Computed values

Task: estimate the r2SCAN result for RbMgInO3 [Cmcm].
Answer: convex hull distance ΔE$_{hull}$ 69 meV/atom, cohesive energy (E$_{coh}$) 4.31 eV per atom and calculated density 5.13 g cm⁻³